Computed values

optB88-vdW predicts that V2ZnN in R-3m has a volume of the conventional unit cell (hexagonal axes, 12 atoms) of 140.7 Å³ and a volume per atom of 11.73 Å³.